Computed values

1. SnNb2Se4 in R-3m, rhombohedral: r2SCAN+rVV10 energy of formation -0.87 eV/atom
2. LuOF in R-3m, rhombohedral: r2SCAN+rVV10 net moment 0.00 μB/atom
3. TlOs2O4(PO4) in P1, triclinic: DFT (r2SCAN) (remark: the magnetic order is undecided) net moment 0.05 μB/atom
4. DyIr2BeSi in P4/nmm: DFT (PBE) (remark: 4f moments left out) net moment 0.00 μB/atom
5. Ru2TiSb in I4/mmm, tetragonal: DFT (r2SCAN) density 9.98 g/cm³, cohesive energy 5.43 eV/atom, states at Fermi level 0.40 per eV per atom
6. Li2Ge3ON4 in P21, monoclinic: r2SCAN+rVV10 energy of formation -0.84 eV/atom
7. TaP in P-6m2: DFT (r2SCAN) density 11.15 g/cm³, cohesive energy 6.69 eV/atom, states at Fermi level 0.14 per eV per atom; vs measured: TaP (NbAs type, I41md): density = 10.9 g/cm³
8. Sc6CoSb2 in P-62m, hexagonal: DFT (PBE) density 4.82 g/cm³, energy above competing phases 1 meV/atom, cohesive energy 4.52 eV/atom, states at Fermi level 1.34 per eV per atom
9. Rb3LuBr6 in P21/c, monoclinic: DFT (PBE) density 3.72 g/cm³, energy above competing phases -34 meV/atom, cohesive energy 3.31 eV/atom
10. NaLi4NbO5 in P-1, triclinic: DFT (r2SCAN) net moment 0.00 μB/atom
11. CsNa2Sb in Fm-3m, cubic: r2SCAN+rVV10 net moment 0.00 μB/atom
12. TiNb2C3 in P-3m1, trigonal: PET-MAD-S 1.6 (machine-learned potential) bulk modulus 240 GPa
13. SrPtGa in Pnma, orthorhombic: DFT (r2SCAN) density 8.92 g/cm³, cohesive energy 4.31 eV/atom, states at Fermi level 0.77 per eV per atom
14. HgZnSeTe in R3m, rhombohedral: PET-OMAD-S (machine-learned potential) lowest optical phonon at the zone centre (negative if imaginary) 26.56 cm⁻¹
15. Li2HgSCl2 in Cmc21, orthorhombic: G0W0 with spin-orbit coupling theoretical band gap 5.75 eV
16. Cs3NbO4 in I-43m: DFT (PBEsol) density 4.67 g/cm³